First-principles data

AlAsCl8 (F-43m); r²SCAN+D4; formation enthalpy: -1.10 eV atom⁻¹
PdPBr (Cmcm); DFT (r2SCAN); formation enthalpy: -0.47 eV atom⁻¹
RbLuZnSe3 (Cmcm); DFT (r2SCAN); formation enthalpy: -1.60 eV atom⁻¹
Hf5Zr3N8 (Cm); PET-OMAD-S (machine-learned potential); formation enthalpy: -1.96 eV atom⁻¹
NbAs7O13 (R3m); r²SCAN+D4; formation enthalpy: -1.51 eV atom⁻¹
copper(I) bromide (CuBr) (P6_222); r²SCAN+D4; formation enthalpy: -0.24 eV atom⁻¹ [measured: CuBr (F-43m): formation enthalpy = -105 kJ/mol (single crystal, 298.15 K)]
double perovskite Cs2CuInBr6; DFT (r2SCAN); formation enthalpy: -1.32 eV atom⁻¹
NbMoO5Cl (P2_1/m); r²SCAN+rVV10; formation enthalpy: -2.29 eV atom⁻¹